Computed values

tetragonal WHg<sub>3</sub>N<sub>4</sub> in I-42m by PBEsol → unit-cell volume 252.4 Å³, number of formula units Z 2, volume per atom 15.77 Å³
monoclinic ZnHgMgTe<sub>3</sub> in Cm by r2SCAN+D3(BJ) → unit cell volume 382.6 Å³, number of formula units Z 2
hexagonal ZrPo in P6<sub>3</sub>/mmc by MS1 → cell volume 101.7 Å³, number of formula units Z 2, volume per atom 25.44 Å³
CsCl-type PtSc by MS2 → cell volume V 35.06 Å³, number of atoms in the cell 2
orthorhombic PbNa<sub>4</sub>F<sub>6</sub> in Cmcm by r²SCAN → unit cell volume 592.7 Å³, number of atoms in the cell 44
hexagonal YLa<sub>2</sub> in P6<sub>3</sub>/mcm by PBEsol → unit cell volume 399.0 Å³, number of formula units Z 4
cubic HfCd<sub>6</sub>O<sub>8</sub> in Fm-3m by PBEsol → volume of the unit cell 818.7 Å³, number of formula units Z 4
hexagonal SnTi<sub>4</sub>C<sub>2</sub>Se in P-6m2 by r²SCAN → volume of the conventional unit cell (8 atoms) 113.8 Å³, volume per atom 14.22 Å³
monoclinic Sn<sub>3</sub>CdMg<sub>2</sub>O<sub>6</sub> in Cm by HSE06+D3 → conventional cell volume (24 atoms) 411.9 Å³
monoclinic NpRb<sub>2</sub>S<sub>3</sub> in C2/m by r2SCAN+rVV10 → volume of the unit cell 707.8 Å³, number of atoms in the cell 24
monoclinic Zr<sub>5</sub>Ge<sub>2</sub> in C2/c by r²SCAN → volume of the conventional unit cell (Z = 4) 590.8 Å³
orthorhombic HgCd<sub>2</sub>MgSe<sub>4</sub> in Amm2 by PET-OMat-S+D3(BJ) (machine-learned potential) → conventional cell volume 450.5 Å³, number of atoms in the cell 16
TaV2Ni6Hg3 in Cmmm by PBEsol → unit cell volume 331.0 Å³, number of formula units Z 2, volume per atom 13.79 Å³
Al2VO5 in Cmcm by MACE-MPA-0 (machine-learned potential) → unit-cell volume (Z = 4) 333.0 Å³, volume per atom 10.41 Å³
orthorhombic SiO<sub>2</sub> in Fdd2 by PBE → volume of the conventional unit cell (48 atoms) 659.0 Å³
WMoGe2Si2 in Cmmm by LAK → unit cell volume 173.6 Å³, number of formula units Z 2